Na2Mn5Cl12 (C2/m) | r²SCAN+U+rVV10 | volume of the unit cell (38 atoms): 921.5 Å³
Co3NiSi8 (Cmmm) | SevenNet-l3i5 (machine-learned potential) | volume of the unit cell (24 atoms): 309.0 Å³
SbGaO2S (P4mm) | r²SCAN | volume of the unit cell: 77.53 Å³ | number of atoms in the cell: 5
BaAg2Sb4 (Fddd) | GGA-PBEsol | volume of the unit cell (56 atoms): 1643 Å³ | volume per atom: 29.34 Å³